{"formula": "Nb2CSe2", "sg": "P-3m1", "xc": "r²SCAN+rVV10", "stiffness matrix element C11 [GPa]": 257, "stiffness matrix element C12 [GPa]": 50.8, "stiffness matrix element C13 [GPa]": 20.2, "stiffness matrix element C33 [GPa]": 71.5, "stiffness matrix element C44 [GPa]": 22.4}
{"formula": "TlSrPS4", "sg": "Pnma", "xc": "r²SCAN+rVV10", "band gap pressure coefficient [meV/GPa]": -126, "computed ∂Eg/∂(ln V) [eV]": 3.52, "computed direct-gap volume deformation potential aV [eV]": 3.54, "bulk modulus of elasticity [GPa]": 27.9}
{"formula": "Mg3Pb4S7", "sg": "R-3m", "xc": "rMS-RPBEl", "remark": "doubtful: it includes the strain energy of another functional's geometry", "E_form [eV atom⁻¹]": -0.78}
{"formula": "CrVO4-type TlPO4", "case": "CB electrons", "xc": "r²SCAN with spin–orbit coupling", "largest ratio of power factor to scattering time at 300 K [×10¹⁰ W/(m K² s)]": 2.4, "largest ratio of power factor to scattering time at 600 K [×10¹⁰ W/(m K² s)]": 6.6, "largest ratio of power factor to scattering time at 900 K [×10¹⁰ W/(m K² s)]": 12}
{"formula": "Rb2Ba2Mg7Ga4F24 (100) surface", "sg": "Fd-3m", "xc": "r2SCAN", "surface energy σ [J/m²]": 0.43}
{"formula": "Ba2PtAl", "sg": "R3m", "xc": "r²SCAN+rVV10", "density [g/cm³]": 5.56}
{"formula": "Sm4SbSe3", "sg": "I4/mmm", "xc": "HISS", "computed band gap [eV]": 0.00}
{"formula": "Tl2BiGaI6", "sg": "R3", "xc": "r²SCAN+rVV10", "E_form [eV atom⁻¹]": -0.52}
{"formula": "Pm-3m Ni3Si(110) on Cmcm Al2TiO5(010)", "xc": "r²SCAN+rVV10 with HSE06 band edges", "remark": "this method failed a lab check: a barrier's change between two metals on one substrate", "Ec − EF at the interface [eV]": 0.62, "EF − Ev at the interface [eV]": 4.10}
{"formula": "Ti2VSi6", "sg": "C222", "xc": "LDA", "average DOS within approximately ±0.2 eV of the Fermi level [states/eV per atom]": 0.351}
{"formula": "La3NiAl3Sn2", "sg": "P-62m", "xc": "r2SCAN", "shortest Al–Al bond length [angstrom]": 2.75, "shortest Ni–Al distance [angstrom]": 2.76, "shortest La–Ni distance [angstrom]": 2.89, "shortest Al–Sn distance [angstrom]": 3.08}
{"formula": "SmCo9Si4", "sg": "I4/mcm", "xc": "r2SCAN", "hyperbolic window width [eV]": 0.00, "mean interband ε″ (800–2500 nm)": 47}
{"formula": "KYP2S6", "sg": "P-1", "xc": "r2SCAN", "B/G": 2.07, "longitudinal speed of sound [km/s]": 3.95, "transverse sound velocity [km/s]": 2.14, "mean sound speed [km/s]": 2.39, "Debye temperature TD [K]": 247, "minimum lattice thermal conductivity κ_min [W/m-K]": 0.55}
{"formula": "SrRh6Sn3Sb", "sg": "P-6m2", "xc": "r2SCAN", "resistivity × MFP, worst axis [×10⁻¹⁶ Ω m²]": 25.5}
{"formula": "NbBeB", "sg": "P6_3/mmc", "xc": "r2SCAN", "bulk resistivity at room temperature [μΩ·cm]": 11.6}
{"formula": "GaAl7N8", "sg": "Cm", "case": "N_Ga defect", "xc": "DD-RSH-CAM", "ZPL energy for electron capture by the +1 charge state [eV]": 3.13, "structural relaxation energy after a defect of charge +1 captures an electron [eV]": 0.91, "mean phonon energy of the q → q − 1 electron-capture transition with q = +1 [meV]": 66, "HR factor S, lower limit (e⁻ capture, charge state +1)": 13.8, "classical barrier for electron capture by multiphonon emission at a center of charge +1 [eV]": 1.37, "luminescence band maximum for radiative capture of an electron by the defect with charge +1 [eV]": 2.23}
{"formula": "NiIn2Sb3", "sg": "P2", "xc": "r²SCAN+rVV10", "density [g/cm³]": 6.30, "formation energy with respect to competing phases [meV per atom]": 53, "cohesion energy [eV atom⁻¹]": 3.27, "density of states at the Fermi level [per eV per atom]": 0.18}
{"formula": "LaCuGa", "sg": "C2/m", "xc": "r2SCAN", "occupation n_4s per Ga atom": 1.2, "barycentre of the filled part of the Ga 4s band referenced to the Fermi energy [eV]": -6.22, "occupation n_4p per Ga atom": 2.3, "barycentre of the filled part of the Ga 4p band referenced to the Fermi energy [eV]": -1.99}
{"formula": "ScNiRh", "sg": "Imma", "xc": "r2SCAN", "shortest Ni–Ni bond length [angstrom]": 2.40, "shortest Ni–Rh distance [angstrom]": 2.50, "shortest Sc–Rh distance [angstrom]": 2.86}
{"formula": "TiAgCu4", "sg": "F-43m", "case": "shear strain of +1.5% between the [001] and [110] directions", "xc": "r2SCAN", "softest optical mode frequency at q = 0 (negative if unstable) [cm-1]": 96.07}
{"formula": "TaNbV4", "sg": "F-43m", "xc": "WC", "volume per atom [A^3/atom]": 14.7}
{"formula": "K2SICl3Br2", "sg": "Fmm2", "xc": "r²SCAN+SOC", "remark": "doubtful: it includes the strain energy of another functional's geometry", "E_form [eV atom⁻¹]": -1.03}
{"formula": "ZrSiO4", "sg": "I4_1/amd", "case": "V_O–H_i center", "xc": "HSE06", "remark": "shallow levels aren't counted", "most positive stable net charge [e]": 3, "minimum stable charge [e]": -3}
{"formula": "BiAlF6", "sg": "R-3", "xc": "r²SCAN shifted to the HSE06 gap with spin–orbit coupling", "direct absorption onset at α = 1 μm⁻¹ [eV]": 6.07, "computed absorption edge offset above Eg [eV]": 0.03, "direct absorption onset at α = 10 μm⁻¹ [eV]": 6.08, "direct absorption coefficient at 589 nm [per μm]": 0.00, "η_max of an ideal 0.5 μm thick solar cell (direct transitions only) [%]": 0.0}
{"formula": "YSc2Pt", "sg": "Immm", "xc": "r2SCAN", "⟨q_Bader⟩(Y) [e]": 1.34, "⟨q_Bader⟩(Pt) [e]": -2.78}
{"formula": "half-Heusler HoPdBi", "xc": "r²SCAN with spin–orbit coupling", "remark": "The undoped crystal's own electrons and holes change the coefficient by 10 μV/K or more up to 10¹⁹ per cm³ at 300 K, up to 10²⁰ at 600 K and up to 10²⁰ at 900 K, and the second set's often at heavier doping and lower temperature too. Those values, of which some even have their sign reversed, hang on the gap, and on giving electrons and holes the same relaxation time. In the DFT code and without spin-orbit coupling, HSE06 gives these bands a gap of 0.15 eV", "thermopower S (undoped, T = 300 K) [uV/K]": -39, "thermopower S (undoped, T = 600 K) [uV/K]": -41, "thermopower S (undoped, T = 900 K) [uV/K]": -43}
{"formula": "Y2Si2O7", "sg": "P2_1/m", "case": "As_Si defect, 2e site (0.71, 0.25, 0.13)", "xc": "HSE06", "transition level (+1/-1) above Ev [eV]": 3.53, "transition level (+1/-1) below Ec [eV]": 3.54}
{"formula": "LaGaAl2", "sg": "Amm2", "xc": "r2SCAN", "shortest Ga–Al distance [angstrom]": 2.72, "shortest Al–Al bond length [angstrom]": 2.73, "shortest La–Ga distance [angstrom]": 3.21, "shortest La–Al distance [angstrom]": 3.22}
{"formula": "Pd6AgSb", "sg": "P4/mmm", "xc": "r2SCAN", "⟨q_Bader⟩(Pd) [e]": -0.14, "⟨q_Bader⟩(Ag) [e]": 0.15, "⟨q_Bader⟩(Sb) [e]": 0.72}
{"formula": "Zn2VO(PO4)2 (310) surface", "sg": "I4cm", "case": "terminated by O over O, O and ZnOP, from the bulk band edges", "xc": "HSE06", "surface ionization energy [eV]": 8.62}
{"formula": "C6H6OS4", "sg": "Cc", "xc": "r²SCAN+rVV10", "stiffness matrix element C44 [GPa]": 4.4, "stiffness matrix element C55 [GPa]": 8.3, "stiffness matrix element C66 [GPa]": 3.2, "stiffness matrix element C15 [GPa]": 0.1, "stiffness matrix element C25 [GPa]": 2.6, "stiffness matrix element C35 [GPa]": -0.7}
{"formula": "TiMoN2", "sg": "P-6m2", "xc": "r2SCAN", "shear modulus [GPa]": 226, "Young's modulus [GPa]": 550}